DFT results

orthorhombic Na2Se3 (Pnma), H_i, defect formation energy minimized over growth conditions by r²SCAN with HSE06 band edges → formation energy at the VBM for charge state +1 0.90 eV, formation energy at the VBM for charge state 0 1.64 eV, formation energy at the VBM for charge state -1 2.00 eV
tetragonal ordered CuIn0.5Al0.5Te2 (I-4), v_Te, defect formation energy minimized over growth conditions by r²SCAN+rVV10 with HSE06 band edges → formation energy at the VBM for charge state +2 2.32 eV, formation energy at the VBM for charge state 0 2.08 eV, formation energy at the VBM for charge state -1 3.34 eV, formation energy at the VBM for charge state -2 4.40 eV
orthorhombic ordered Cd0.5Zn0.5S (Pna21), H_i, defect formation energy minimized over growth conditions by r²SCAN with HSE06 band edges → formation energy at the VBM for charge state +1 0.23 eV, formation energy at the VBM for charge state -1 4.42 eV
C14H14N12O6Zn (P-1), H vacancy, site 2i at 0.1 0.56 0.29, in equilibrium with the phases into which the crystal would decompose by r²SCAN+rVV10 with HSE06 band edges → formation energy at the VBM for charge state +1 0.78 eV, formation energy at the VBM for charge state 0 1.30 eV, formation energy at the VBM for charge state -1 4.33 eV
CuHgSeBr (Pmma), Se vacancy, in equilibrium with the phases into which the crystal would decompose by r²SCAN+rVV10 with HSE06 band edges (remark: further charges may be stable) → formation energy at the VBM for charge state 0 0.96 eV, formation energy at the VBM for charge state -1 2.75 eV, formation energy at the VBM for charge state -2 4.08 eV
orthorhombic BaB2Se4 (Cccm), H_i, defect formation energy minimized over growth conditions by r²SCAN+rVV10 with HSE06 band edges → formation energy at the VBM for charge state +1 0.80 eV, formation energy at the VBM for charge state 0 1.88 eV, formation energy at the VBM for charge state -1 3.05 eV
orthorhombic Ag2BiSbSe4 (Imma), Te_Sb, defect formation energy minimized over growth conditions by r²SCAN with HSE06 band edges (remark: further charges may be stable) → formation energy at the VBM for charge state +1 0.05 eV, formation energy at the VBM for charge state 0 0.46 eV, formation energy at the VBM for charge state -1 1.18 eV
monoclinic Zn2MoO4(TeO3) (P21), Co_Zn, Wyckoff position 2a at (0.02, 0, 0.26), chemical potentials most favourable to the defect by r²SCAN with HSE06 band edges → formation energy at the VBM for charge state +3 -1.73 eV, formation energy at the VBM for charge state +2 -2.26 eV, formation energy at the VBM for charge state +1 -1.64 eV, formation energy at the VBM for charge state -1 4.22 eV
In3AlSb4 (I-42m), substitutional Er impurity at the In site, Wyck. 2a, frac. coords. 0 0 0, most defect-favoring growth limit by r²SCAN+rVV10 with HSE06 band edges → formation energy at the VBM for charge state 0 1.61 eV, formation energy at the VBM for charge state -1 3.26 eV
NaCaSiO3(OH) (P21), Na on Ca's site, in the growth that favours it most by r²SCAN with HSE06 band edges (remark: further charges may be stable) → formation energy at the VBM for charge state 0 1.24 eV, formation energy at the VBM for charge state -1 3.04 eV
orthorhombic CaGe2O5, Sm_Ca, defect formation energy minimized over growth conditions by r²SCAN with HSE06 band edges → formation energy at the VBM for charge state +1 -3.57 eV, formation energy at the VBM for charge state 0 1.26 eV
monoclinic SbSe2 (C2/m), v_Se, 4i site at (0.39, 0, 0.93), under the growth conditions most favorable for the defect by r²SCAN+rVV10 with HSE06 band edges (remark: further charges may be stable) → formation energy at the VBM for charge state 0 0.72 eV, formation energy at the VBM for charge state -2 2.79 eV
trigonal CsScMo2O8 (P-3m1), Mo_Sc, defect formation energy minimized over growth conditions by r²SCAN with HSE06 band edges (remark: further charges may be stable) → formation energy at the VBM for charge state +3 -6.32 eV, formation energy at the VBM for charge state +2 -4.94 eV, formation energy at the VBM for charge state +1 -2.72 eV, formation energy at the VBM for charge state 0 0.39 eV
RbH2PO2 (Pnma), interstitial H, in equilibrium with the phases into which the crystal would decompose by r²SCAN with HSE06 band edges → formation energy at the VBM for charge state +1 -2.56 eV, formation energy at the VBM for charge state 0 2.35 eV, formation energy at the VBM for charge state -1 6.07 eV
hexagonal CaIn2P2 (P63/mmc), O_P, defect formation energy minimized over growth conditions by r²SCAN with HSE06 band edges → formation energy at the VBM for charge state +1 2.12 eV, formation energy at the VBM for charge state -1 2.54 eV, formation energy at the VBM for charge state -2 3.31 eV, formation energy at the VBM for charge state -3 4.17 eV
orthorhombic TlGeS2 (Pnma), Cl_S, Wyckoff position 4c at (0.01, 0.25, 0.92), growth conditions giving the defect its lowest formation energy by r²SCAN+rVV10 with HSE06 band edges → formation energy at the VBM for charge state +1 -0.50 eV, formation energy at the VBM for charge state -1 1.94 eV
orthorhombic ordered W0.5Mo0.5Se2 (Cmm2), Mo_i, defect formation energy minimized over growth conditions by r²SCAN+rVV10 with HSE06 band edges → formation energy at the VBM for charge state -2 7.63 eV, formation energy at the VBM for charge state -3 9.74 eV
triclinic K4SnO4 (P-1), K_i, defect formation energy minimized over growth conditions by r²SCAN with HSE06 band edges → formation energy at the VBM for charge state +1 -2.47 eV, formation energy at the VBM for charge state 0 1.42 eV
triclinic Bi4(P2Se6)3 (P-1), F_Se, 2i site at (0.17, 0.78, 0.3), under the growth conditions most favorable for the defect by r²SCAN+rVV10 with HSE06 band edges (remark: further charges may be stable) → formation energy at the VBM for charge state +1 -0.42 eV, formation energy at the VBM for charge state -1 2.41 eV
CdSO4·H2O (P21/c), Ag on Cd's site, in the growth that favours it most by r²SCAN with HSE06 band edges → formation energy at the VBM for charge state 0 0.68 eV, formation energy at the VBM for charge state -1 3.03 eV
Sr2ZnO3 (Pnma), Zn vacancy, in the growth that favours it most by r²SCAN with HSE06 band edges (remark: further charges may be stable) → formation energy at the VBM for charge state +4 2.12 eV, formation energy at the VBM for charge state +3 2.07 eV, formation energy at the VBM for charge state +2 1.67 eV, formation energy at the VBM for charge state +1 2.14 eV, formation energy at the VBM for charge state 0 2.84 eV, formation energy at the VBM for charge state -1 3.44 eV
trigonal RhSF (P3m1), N_S, defect formation energy minimized over growth conditions by r²SCAN+rVV10 with HSE06 band edges → formation energy at the VBM for charge state +1 1.54 eV, formation energy at the VBM for charge state 0 2.17 eV, formation energy at the VBM for charge state -1 3.75 eV
monoclinic NbS4 (C2/c), N_S, 8f position, fractional coordinates 0.23, 0.31, 0.76, synthesis conditions most favouring the defect by r²SCAN+rVV10 with HSE06 band edges → formation energy at the VBM for charge state +1 2.31 eV, formation energy at the VBM for charge state 0 2.54 eV, formation energy at the VBM for charge state -1 3.47 eV
monoclinic Bi6HfO8(PO4)2 (C2), Cl_O, Wyckoff position 4c at (0.14, 0.46, 0.41), growth conditions giving the defect its lowest formation energy by r²SCAN with HSE06 band edges → formation energy at the VBM for charge state +1 0.12 eV, formation energy at the VBM for charge state 0 4.22 eV, formation energy at the VBM for charge state -1 6.90 eV